Crystal; Space group; Case; Method; ΔE_ads(CO) at the HSE06-D4 level [eV]
chalcopyrite ZnSnP2; -; (100)-oriented surface; the study of adsorption in HSE06+D4 (starting from r2SCAN's structures); -0.47
K3Mo2Cl9; P63/m; (10-10) surface; the study of adsorption in HSE06+D4 (starting from r2SCAN's structures); -0.22
orthorhombic YHf4N6 (yttrium hafnium nitride); Cmcm; (130)-oriented surface; the study of adsorption in HSE06+D4 (starting from r2SCAN's structures); -1.71